With r²SCAN+rVV10, we obtain for NdAgS2 (R-3m) (remark: 4f moments left out) a net magnetic moment of 0.00 μB/formula unit. With r²SCAN+rVV10, we obtain for C20H18N4O15P2V4 (P-1) a net magnetic moment of 0.00 μB/formula unit. With hybrid DFT (HSE06), we obtain for CsLuCdTe3 (Cmcm) a net magnetic moment of 0.00 μB/formula unit. Calculations on Na3As (P63/m) with r²SCAN+rVV10 yield a net magnetic moment of 0.00 μB/formula unit. With r²SCAN+rVV10, we obtain for trigonal Na<sub>2</sub>ThP<sub>2</sub> (P-3m1, No. 164) a net magnetic moment of 0.00 μB/formula unit. Calculations on cubic Na<sub>3</sub>BaTa<sub>4</sub>O<sub>12</sub> (Im-3, No. 204) with DFT (r2SCAN) yield a net magnetic moment of 0.00 μB/formula unit. Calculations on rhombohedral EuH<sub>2</sub>S<sub>2</sub> (R-3m, No. 166) with r²SCAN+rVV10 yield a net magnetic moment of 7.0 μB/formula unit. With hybrid DFT (HSE06), we obtain for Na2ZnSiO4 (Pc) a net magnetic moment of 0.00 μB/formula unit.